| Compound | Space group | System | observed | Theory | Lattice thermal conductivity along c at 300 K by the Boltzmann equation in HSE06 [W/(m K)] |
|---|---|---|---|---|---|
| Sr2La2MgZr3O12 | P1 | temperature: 300 | - | HSE06 | 3.14 |
| zincblende cadmium(II) telluride | - | temperature: 300 | thermal conductivity 5.85 W/(m K) (sphalerite, 300 K) | HSE06 | 6.80 |
| potassium bismuthate (KBiO$_3$) | #63 | temperature: 300 | - | HSE06 | 9.76 |